Ag3PdF7 (Cm) was studied in DFT-r2SCAN, where its maximum longitudinal piezoelectric coefficient e33* equals 0.48 C m⁻², its longitudinal piezoelectric d constant maximised over direction equals 25.2 pC/N, its highest shear-mode piezoelectric charge coefficient equals 53.7 pC/N, its absolute value of the hydrostatic piezoelectric charge coefficient equals 5.2 pC/N, its highest longitudinal piezoelectric coefficient g equals 200 mV m/N and its largest squared thickness coupling factor equals 4.6 %. Si (I-43m) was studied in DFT-r2SCAN, where its maximum longitudinal piezoelectric coefficient e33* equals 0.00 C m⁻², its longitudinal piezoelectric d constant maximised over direction equals 0.0 pC/N, its highest shear-mode piezoelectric charge coefficient equals 0.0 pC/N, its absolute value of the hydrostatic piezoelectric charge coefficient equals 0.0 pC/N, its highest longitudinal piezoelectric coefficient g equals 0.2 mV m/N and its largest squared thickness coupling factor equals 0.0 %. ZrW2O8 (P213) was studied in DFT-r2SCAN, where its maximum longitudinal piezoelectric coefficient e33* equals 0.20 C m⁻², its longitudinal piezoelectric d constant maximised over direction equals 3.7 pC/N, its highest shear-mode piezoelectric charge coefficient equals 6.3 pC/N, its absolute value of the hydrostatic piezoelectric charge coefficient equals 0.0 pC/N, its highest longitudinal piezoelectric coefficient g equals 35.7 mV m/N and its largest squared thickness coupling factor equals 0.3 %. Within DFT-r2SCAN, CaZnSi2N4 (I-4) is found to have a maximum longitudinal piezoelectric coefficient e33* of 0.97 C m⁻², a longitudinal piezoelectric d constant maximised over direction of 4.6 pC/N, a highest shear-mode piezoelectric charge coefficient of 13.8 pC/N, an absolute value of the hydrostatic piezoelectric charge coefficient of 0.0 pC/N, a highest longitudinal piezoelectric coefficient g of 40.4 mV m/N and a largest squared thickness coupling factor of 2.6 %.